First-principles data

According to DFT (r2SCAN), the Pt_Au defect in Au2 Mg3 Zn1 (space group P4/mmm, tetragonal) (1/16 substitution) has a substitutional energy of -0.64 eV.
At the r2SCAN+U level, FeBrO2 (space group P2/c) shows a zz component of the O electric-field-gradient tensor in its principal axis system of 7.03 ×10²¹ V/m², a η_Q(O) of 0.19, an O quadrupolar coupling constant C_Q (absolute value) of 4.35 MHz and a highest NQR transition frequency for O of 1.30 MHz.